Q: What does Boltzmann equation in r2SCAN give for trigonal GaSiCN (space group No. 156) (temperature: 300)?
A: The avg. lattice thermal conductivity (LTC) at room temperature with the r2SCAN meta-GGA is 205.7 W m-1 K-1, the worst-direction phonon thermal conductivity k_ph at room temperature (Boltzmann transport, r2SCAN) is 174.80 W m-1 K-1, the max/min LTC anisotropy at room temperature (DFT-r2SCAN + BTE) is 1.26, the average phonon linewidth-to-frequency ratio at room temperature from the Boltzmann transport equation with r2SCAN is 0.25 % and the wave-like tunneling fraction of the lattice thermal conductivity at room temperature from the Boltzmann transport equation with r2SCAN is 0.02 %.

Q: What does Boltzmann equation in r2SCAN give for CuZn2GaS4 (space group I-42m) (temperature: 300)?
A: The avg. lattice thermal conductivity (LTC) at room temperature with the r2SCAN meta-GGA is 16.0 W m-1 K-1, the worst-direction phonon thermal conductivity k_ph at room temperature (Boltzmann transport, r2SCAN) is 15.86 W m-1 K-1, the max/min LTC anisotropy at room temperature (DFT-r2SCAN + BTE) is 1.02, the average phonon linewidth-to-frequency ratio at room temperature from the Boltzmann transport equation with r2SCAN is 2.29 % and the wave-like tunneling fraction of the lattice thermal conductivity at room temperature from the Boltzmann transport equation with r2SCAN is 1.29 %.

Q: What does Boltzmann equation in r2SCAN give for SrHg2F8 (space group I-4) (temperature: 300) (remark: without scattering by spins)?
A: The avg. lattice thermal conductivity (LTC) at room temperature with the r2SCAN meta-GGA is 0.577 W m-1 K-1, the worst-direction phonon thermal conductivity k_ph at room temperature (Boltzmann transport, r2SCAN) is 0.49 W m-1 K-1 and the max/min LTC anisotropy at room temperature (DFT-r2SCAN + BTE) is 1.26.

Task: estimate the Boltzmann equation in r2SCAN result for rhombohedral Mg2AlNbO6 (space group No. 146) (temperature: 300).
Answer: avg. lattice thermal conductivity (LTC) at room temperature with the r2SCAN meta-GGA 8.4 W m-1 K-1, worst-direction phonon thermal conductivity k_ph at room temperature (Boltzmann transport, r2SCAN) 7.47 W m-1 K-1, max/min LTC anisotropy at room temperature (DFT-r2SCAN + BTE) 1.18, average phonon linewidth-to-frequency ratio at room temperature from the Boltzmann transport equation with r2SCAN 1.90 % and wave-like tunneling fraction of the lattice thermal conductivity at room temperature from the Boltzmann transport equation with r2SCAN 5.00 %

Q: What does Boltzmann equation in r2SCAN give for orthorhombic GaAl2N3 (space group No. 36) (temperature: 300)?
A: The avg. lattice thermal conductivity (LTC) at room temperature with the r2SCAN meta-GGA is 109.8 W m-1 K-1, the worst-direction phonon thermal conductivity k_ph at room temperature (Boltzmann transport, r2SCAN) is 106.24 W m-1 K-1, the max/min LTC anisotropy at room temperature (DFT-r2SCAN + BTE) is 1.07, the average phonon linewidth-to-frequency ratio at room temperature from the Boltzmann transport equation with r2SCAN is 0.30 % and the wave-like tunneling fraction of the lattice thermal conductivity at room temperature from the Boltzmann transport equation with r2SCAN is 0.00 %.